compound; symmetry; functional; result
chalcopyrite BeGeAs2; -; ensemble Monte Carlo (on r²SCAN's valleys corrected by HSE06); "drop in electron drift velocity from its peak to its value at twice the peak field 8 %; peak electron drift velocity 0.78 10⁷ cm/s; electric field to reach 90% of the maximum electron drift velocity 23 kV/cm; Monte Carlo electron mobility along the field 640 cm²/Vs; ensemble-averaged electron energy at a field strength of 100 kV/cm 0.285 eV; mean electron velocity over the first 50 nm of travel (E = 100 kV/cm) 1.08 10⁷ cm/s"
Sc3Si2; P4/mbm; PBEsol; density of states N(E) averaged over approximately EF ± 0.2 eV 1.074 states/eV per atom